1. BaSO3 [P21/m]: r²SCAN mean bond length between the S site and its 3 nearest neighbours 1.533 Å